Compound	Symmetry	Case	Functional	Result
Ca5Ir19P12	P-62m, no. 189	-	DFT (r2SCAN)	plasma frequency 1.18 eV; rms Fermi velocity 1.48 ×10⁵ m/s; resistivity times mean free path 60.2 ×10⁻¹⁶ Ω m²; lowest plasma frequency 0.95 eV; highest plasma frequency 1.55 eV; resistivity times mean free path along best axis 35.1 ×10⁻¹⁶ Ω m²
Co6BP	C2, no. 5	-	DFT (r2SCAN)	states at the Fermi level per eV per atom of its element (Co 3d) 0.67; states at the Fermi level per eV per atom of its element (B 2p) 0.14; states at the Fermi level per eV per atom of its element (P 3p) 0.19
ScZr2N3	P-3m1	-	DFT (r2SCAN)	energy of formation -2.04 eV/atom
Nb4GaO8	F-43m	-	MACE-MPA-0 (machine-learned potential)	longitudinal speed of sound in a polycrystal 6.484 km/s; transverse speed of sound in a polycrystal 3.151 km/s; elastic Debye temperature 455.6 K
Fr2NaYbF6	Fm-3m	-	hybrid DFT (HSE06)	computed least direct gap 6.62 eV
Y3MgRhPt2Zn2	Amm2, no. 38	-	DFT (r2SCAN)	electrons per atom (filled shells, Y 4d) 2.2; band centre from the Fermi level (filled shells, Y 4d) -2.67 eV; electrons per atom (filled shells, Rh 4d) 8.8; band centre from the Fermi level (filled shells, Rh 4d) -2.33 eV; electrons per atom (filled shells, Pt 5d) 9.1; band centre from the Fermi level (filled shells, Pt 5d) -3.61 eV
ScN	P-6m2	-	DFT (LDA)	lowest optical phonon at the zone centre (negative if imaginary) -173.0 cm⁻¹
In4N2PSb	P3m1	-2% biaxial strain in the (0001) plane	HSEsol	mean in-plane stress, positive in tension -2.802 GPa
TaNbP	Pnma, no. 62	-	DFT (r2SCAN)	absorption of a small sphere in water (400 to 700 nm) 13 μm²/μm³; absorption of a small sphere in water (700 to 1350 nm) 4.5 μm²/μm³
Sr2Ag3ZnGa4	P-4m2, no. 115	-	DFT (r2SCAN)	electrons per atom (filled shells, Ga 4p) 2.7; band centre from the Fermi level (filled shells, Ga 4p) -2.34 eV
Mg3BN3 (magnesium boron nitride)	P63/m, no. 176	at 600 K	DFT (r2SCAN)	median free path (heat carriers) 18 nm; median speed (heat carriers) 5.5 km/s; median lifetime (heat carriers) 3.6 ps
Cd2ZnSSe2	Imm2, no. 44	-	MACE-MPA-0 (machine-learned potential)	lowest optical phonon at the zone centre (negative if imaginary) 43.48 cm⁻¹